Calculations on rhombohedral LiBiO3 (space group R-3) with DFT-PBEsol yield a unit cell volume (hexagonal axes) of 373.4 Å³, a number of formula units Z of 6 and a volume per atom of 12.45 Å³.
With DFT-PBEsol, we obtain for rhombohedral Pb3CdS4 (space group R-3m) a unit cell volume (hexagonal axes, Z = 3) of 578.4 Å³.
With PET-OMat-S (machine-learned potential), we obtain for orthorhombic PdCuZn2 (space group Pmmn) a unit cell volume (Z = 2) of 110.5 Å³.
With rVV10, we obtain for monoclinic SbOF (space group P2_1) a unit cell volume (6 atoms) of 97.23 Å³ and a volume per atom of 16.21 Å³.
With DFT-HSE06, we obtain for rhombohedral ZnAlPTe (space group R3m) a unit cell volume (hexagonal axes, 12 atoms) of 290.4 Å³.
With DFT-r2SCAN, we obtain for Sr2MgPd3Ge4 (space group P-4m2) a unit cell volume of 204.4 Å³ and a number of formula units Z of 1.
With r2SCAN+SOC, we obtain for cubic HfV4W (space group F-43m) a unit cell volume of 358.9 Å³ and a number of formula units Z of 4.
Calculations on monoclinic AlTe (space group C2/m) with r2SCAN+rVV10 yield a unit cell volume of 755.8 Å³ and a number of atoms in the cell of 24.
Calculations on orthorhombic Gd2YZn6Al6 (space group Fmmm) with DFT-HSE06 yield a unit cell volume of 1120 Å³, a number of atoms in the cell of 60 and a volume per atom of 18.67 Å³.
With DFT-r2SCAN, we obtain for SrNiO3 (space group Pnma) a unit cell volume (20 atoms) of 240.8 Å³.
Calculations on rhombohedral Lu2AlCr6N9 (space group R-3) with DFT-HSE06 yield a unit cell volume (hexagonal axes, Z = 3) of 528.1 Å³ and a volume per atom of 9.780 Å³.
Calculations on tetragonal NbMnAu2 (space group P4/mmm) with DFT-r2SCAN yield a unit cell volume of 67.32 Å³, a number of atoms in the cell of 4 and a volume per atom of 16.83 Å³.
With DFT-r2SCAN, we obtain for tetragonal ScTiGa6 (space group P4/mmm) a unit cell volume of 128.7 Å³ and a number of atoms in the cell of 8.
Calculations on Tl4PaU3S12 (space group Im-3m) with r2SCAN+rVV10 yield a unit cell volume of 1110 Å³ and a number of formula units Z of 2.
Calculations on δ′-LiAl3 (space group Pm-3m) with PBE+D3 yield a unit cell volume of 62.20 Å³ and a number of formula units Z of 1.
With DFT-PBE, we obtain for rhombohedral In2PBi (space group R3m) a unit cell volume (hexagonal axes) of 400.7 Å³ and a number of atoms in the cell of 12.